{"formula": "TbCu4In", "sg": "No. 216", "case": "p-type conduction", "xc": "r2SCAN + spin-orbit coupling", "remark": "The undoped crystal's own electrons and holes change the coefficient by 10 μV/K or more up to 10²⁰ per cm³ at 300 K, up to 10²¹ at 600 K and up to 10²¹ at 900 K, and the second set's often at heavier doping and lower temperature too. Those values hang on the overlap, and on giving electrons and holes the same relaxation time. r2SCAN can close a real gap. In the DFT code and without spin-orbit coupling, HSE06 gives these bands no gap", "thermopower S with 1e+18 carriers/cm³ at 900 K [uV/K]": 4, "thermopower S with 1e+19 carriers/cm³ at 900 K [uV/K]": 7, "thermopower S with 1e+20 carriers/cm³ at 900 K [uV/K]": 35, "thermopower S with 1e+21 carriers/cm³ at 900 K [uV/K]": 134}
{"formula": "InGaN2", "sg": "No. 26", "case": "electrons in the conduction band", "xc": "r2SCAN + spin-orbit coupling", "thermopower S with 1e+18 carriers/cm³ at 900 K [uV/K]": -352, "thermopower S with 1e+19 carriers/cm³ at 900 K [uV/K]": -177, "thermopower S with 1e+20 carriers/cm³ at 900 K [uV/K]": -63}
{"formula": "Y3O3S", "sg": "R-3", "case": "electrons", "xc": "r2SCAN + spin-orbit coupling", "remark": "The undoped crystal's own electrons and holes change the coefficient by 10 μV/K or more up to 10¹⁸ per cm³ at 900 K, and the second set's often at heavier doping and lower temperature too. Those values hang on the gap, and on giving electrons and holes the same relaxation time. r2SCAN usually makes a gap too narrow. HSE06 gives these bands a gap of 1.39 eV", "thermopower S with 1e+18 carriers/cm³ at 900 K [uV/K]": -485, "thermopower S with 1e+19 carriers/cm³ at 900 K [uV/K]": -443, "thermopower S with 1e+20 carriers/cm³ at 900 K [uV/K]": -258, "thermopower S with 1e+21 carriers/cm³ at 900 K [uV/K]": -100}
{"formula": "Zn4In2O7", "sg": "No. 194", "case": "p-type conduction", "xc": "r2SCAN + spin-orbit coupling", "remark": "The undoped crystal's own electrons and holes change the coefficient by 10 μV/K or more up to 10¹⁸ per cm³ at 900 K, and the second set's often at heavier doping and lower temperature too. Those values hang on the gap, and on giving electrons and holes the same relaxation time. r2SCAN usually makes a gap too narrow", "thermopower S with 1e+19 carriers/cm³ at 900 K [uV/K]": 626, "thermopower S with 1e+20 carriers/cm³ at 900 K [uV/K]": 433, "thermopower S with 1e+21 carriers/cm³ at 900 K [uV/K]": 239}
{"formula": "SrLaAuTe2Se", "sg": "Cmcm", "case": "holes", "xc": "HSE06 + spin-orbit coupling", "thermopower S with 1e+18 carriers/cm³ at 900 K [uV/K]": 613, "thermopower S with 1e+19 carriers/cm³ at 900 K [uV/K]": 417, "thermopower S with 1e+20 carriers/cm³ at 900 K [uV/K]": 232, "thermopower S with 1e+21 carriers/cm³ at 900 K [uV/K]": 91}
{"formula": "Sn4GeTe4Se", "sg": "R3m", "case": "electrons", "xc": "r2SCAN + spin-orbit coupling", "remark": "The undoped crystal's own electrons and holes change the coefficient by 10 μV/K or more up to 10¹⁸ per cm³ at 300 K, up to 10¹⁹ at 600 K and up to 10²⁰ at 900 K, and the second set's often at heavier doping and lower temperature too. Those values hang on the gap, and on giving electrons and holes the same relaxation time. r2SCAN usually makes a gap too narrow. HSE06 gives these bands a gap of 0.17 eV", "thermopower S with 1e+19 carriers/cm³ at 900 K [uV/K]": -72, "thermopower S with 1e+20 carriers/cm³ at 900 K [uV/K]": -214, "thermopower S with 1e+21 carriers/cm³ at 900 K [uV/K]": -120}
{"formula": "quartz-type BAsO4", "case": "p-type conduction", "xc": "r2SCAN + spin-orbit coupling", "remark": "The holes are so heavy that they may hop rather than move in bands, which the calculation assumes", "thermopower S with 1e+18 carriers/cm³ at 900 K [uV/K]": 887, "thermopower S with 1e+19 carriers/cm³ at 900 K [uV/K]": 689, "thermopower S with 1e+20 carriers/cm³ at 900 K [uV/K]": 491, "thermopower S with 1e+21 carriers/cm³ at 900 K [uV/K]": 292}
{"formula": "stannite CuZn2InS4", "sg": "No. 121", "case": "electrons in the conduction band", "xc": "HSE06 + spin-orbit coupling", "thermopower S with 1e+18 carriers/cm³ at 900 K [uV/K]": -429, "thermopower S with 1e+19 carriers/cm³ at 900 K [uV/K]": -237, "thermopower S with 1e+20 carriers/cm³ at 900 K [uV/K]": -88}